{"formula": "Cu4Mo5O17", "sg": "P-1", "xc": "r2SCAN+U", "volume of the conventional unit cell [Å³]": 625.0, "number of atoms in the cell": 52, "volume per atom [Å³]": 12.02}
{"formula": "Hg2IrCu3", "sg": "R-3m", "xc": "HISS", "volume of the conventional unit cell (hexagonal axes) [Å³]": 276.0, "number of formula units Z": 3}
{"formula": "AlGaZnO4", "sg": "Imma", "xc": "PBE", "volume of the conventional unit cell [Å³]": 289.7, "number of formula units Z": 4}
{"formula": "spinel MgLu2Se4", "xc": "PET-OMat-S (machine-learned potential)", "volume of the conventional unit cell (56 atoms) [Å³]": 1529}
{"formula": "Ta4MoRuC2N4", "sg": "Cm", "xc": "MACE-MPA-0 (machine-learned potential)", "remark": "doubtful: it relaxed to a cell whose proportions differ from the given one's by over 8%", "volume of the conventional unit cell [Å³]": 269.2, "number of formula units Z": 2}
{"formula": "LiVOF4", "sg": "P-1", "xc": "r2SCAN", "volume of the conventional unit cell (14 atoms) [Å³]": 163.2}
{"formula": "CsNaSeO4", "sg": "P63", "xc": "r2SCAN", "volume of the conventional unit cell [Å³]": 285.9, "number of atoms in the cell": 14}
{"formula": "CuGaSnSiO6", "sg": "R3", "xc": "PBEsol", "volume of the conventional unit cell (hexagonal axes, 30 atoms) [Å³]": 305.8}
{"formula": "L12 Pd3Pb", "xc": "PET-OMat-S (machine-learned potential)", "volume of the conventional unit cell (Z = 1) [Å³]": 69.54}
{"formula": "Ta3Ga2N", "sg": "P4_132", "xc": "r2SCAN", "volume of the conventional unit cell (Z = 4) [Å³]": 340.1, "volume per atom [Å³]": 14.17}
{"formula": "Ca3Pd4Ge4", "sg": "Immm", "xc": "r2SCAN", "volume of the conventional unit cell [Å³]": 417.8, "number of atoms in the cell": 22}
{"formula": "K2Ti6O13", "sg": "C2/m", "xc": "HSE06", "volume of the conventional unit cell [Å³]": 1163, "number of atoms in the cell": 84}
{"formula": "Tl2SnZn2Te4", "sg": "C2/m", "xc": "LDA", "volume of the conventional unit cell (Z = 2) [Å³]": 528.7}
{"formula": "YWB4", "sg": "Pbam", "xc": "r2SCAN", "volume of the conventional unit cell [Å³]": 254.4, "number of atoms in the cell": 24, "volume per atom [Å³]": 10.60}
{"formula": "Au2CdSiSeTe3", "sg": "Cm", "xc": "r2SCAN", "volume of the conventional unit cell [Å³]": 468.2, "number of formula units Z": 2}
{"formula": "RbZnIn2P3", "sg": "Ama2", "xc": "r2SCAN", "volume of the conventional unit cell [Å³]": 727.7, "number of formula units Z": 4}
{"formula": "CoCr2Br6", "sg": "Pnn2", "xc": "r2SCAN+U+rVV10", "volume of the conventional unit cell (Z = 2) [Å³]": 449.8}
{"formula": "Mg3BiN", "sg": "P6_3/mmc", "xc": "r2SCAN", "volume of the conventional unit cell (30 atoms) [Å³]": 521.4}
{"formula": "Ba5SrIr4O18", "sg": "C2", "xc": "r2SCAN", "volume of the conventional unit cell [Å³]": 803.0, "number of formula units Z": 2, "volume per atom [Å³]": 14.34}
{"formula": "V3MoC4", "sg": "Imma", "xc": "r2SCAN", "volume of the conventional unit cell (32 atoms) [Å³]": 297.8, "volume per atom [Å³]": 9.306}
{"formula": "InGaAlSb3", "sg": "P3m1", "xc": "PBE", "volume of the conventional unit cell [Å³]": 193.3, "number of formula units Z": 1, "volume per atom [Å³]": 32.21}
{"formula": "BaPtHgIn2", "sg": "I4mm", "xc": "r2SCAN+rVV10", "volume of the conventional unit cell (Z = 2) [Å³]": 260.9}
{"formula": "Cs2Na2SeTe", "sg": "P4mm", "xc": "r2SCAN", "volume of the conventional unit cell [Å³]": 222.8, "number of atoms in the cell": 6, "volume per atom [Å³]": 37.13}
{"formula": "CdZn2Te3", "sg": "Cmc21", "xc": "HSE06", "volume of the conventional unit cell [Å³]": 743.6, "number of atoms in the cell": 24}
{"formula": "Li3PSe4", "sg": "I-42m", "xc": "PBE+D3(BJ)", "volume of the conventional unit cell [Å³]": 350.4, "number of formula units Z": 2}
{"formula": "NaO2I", "sg": "C2/c", "xc": "MACE-MPA-0 (machine-learned potential)", "volume of the conventional unit cell (16 atoms) [Å³]": 294.0}
{"formula": "Cs2CaSnO4", "sg": "P1", "xc": "HSE06", "volume of the conventional unit cell (24 atoms) [Å³]": 421.5, "volume per atom [Å³]": 17.56}
{"formula": "ordered Ge0.25Si0.75", "sg": "Cmcm", "xc": "PBEsol", "volume of the conventional unit cell [Å³]": 329.8, "number of atoms in the cell": 16}
{"formula": "Zr10Al3P3", "sg": "P-62m", "xc": "SevenNet-0 (machine-learned potential)", "volume of the conventional unit cell [Å³]": 316.1, "number of formula units Z": 1, "volume per atom [Å³]": 19.76}
{"formula": "Sc5TaN6", "sg": "C2/m", "xc": "PBEsol", "volume of the conventional unit cell [Å³]": 261.1, "number of formula units Z": 2, "volume per atom [Å³]": 10.88}
{"formula": "Ru3RhAl8", "sg": "Immm", "xc": "SevenNet-l3i5 (machine-learned potential)", "volume of the conventional unit cell (Z = 2) [Å³]": 338.8}
{"formula": "Pd8Sn3", "sg": "C2/m", "xc": "PET-OMat-S (machine-learned potential)", "volume of the conventional unit cell [Å³]": 367.0, "number of formula units Z": 2, "volume per atom [Å³]": 16.68}